First-principles data

Sr6CaHf(BO3)6 (space group R-3, no. 148) / r2SCANh / volume of the unit cell (hexagonal axes): 1215 Å³ / number of atoms in the cell: 96
Sr2Ni4GeSi (space group P-3m1) / r2SCAN / conventional cell volume: 149.3 Å³ / number of formula units Z: 1
C11H13NO (space group P21, no. 4) / r2SCAN+rVV10 / cell volume: 443.6 Å³ / number of atoms in the cell: 52
Ba2Ag (space group P-3m1, no. 164) / HSE06 / unit cell volume (3 atoms): 162.3 Å³